DFT results

Formula  Symmetry  Theory  Remark  Result
KCo₂Se₂  I4/mmm  HSE12s  other calculations of this phase find no net moment  total spin moment 5.0 μB/formula unit
CuSO₄·5H₂O  P-1  RPBE  it relaxed far from the starting structure  net magnetic moment 1.00 μB/formula unit
Li₂CrOF₅  Cm  r²SCAN+rVV10  another spin order may be lower  magnetic moment 1.00 μB per formula unit
Zr₂WCo₃  R-3m  DFT (r2SCAN)  -  total magnetic moment 0.00 μB per formula unit
D03 Fe₃Ga  -  DFT-PBEsol  -  total spin moment 5.90 μB per formula unit
Bi3Te4  R-3m  vdW-DF-cx  -  magnetic moment 0.00 μB/formula unit
NiPt₃O₆  Cmmm  DFT (r2SCAN)  -  magnetic moment 0.00 μB/formula unit
MnAl₃₅ON₃₅  P3m1  DFT (r2SCAN)  the magnetic order is undecided  total magnetic moment 5.00 μB per formula unit
Co₂SSe  P4mm  DFT (LDA)  doubtful  magnetic moment per formula unit 0.15 μB
KMnFeF₆  C2/c  PBE+U  -  total spin moment per formula unit 0.00 μB
In₄Hf₉N₆  P-6m2  DFT (r2SCAN)  -  magnetic moment 0.00 μB per formula unit
GdCo2Ga  Pmma  DFT (r2SCAN)  the magnetic order is undecided  net magnetic moment 4.3 μB per formula unit
BaTiF6  R-3m  r²SCAN+U  -  total magnetic moment 0.00 μB per formula unit
SrInIO6  P-31c  DFT (r2SCAN)  -  net magnetic moment 0.00 μB per formula unit
La₂HgThO₆  R-3m  hybrid DFT (HSE06)  -  magnetic moment per formula unit 0.00 μB
Ta₂BeSi  Amm2  DFT-PBEsol  -  magnetic moment 0.00 μB per formula unit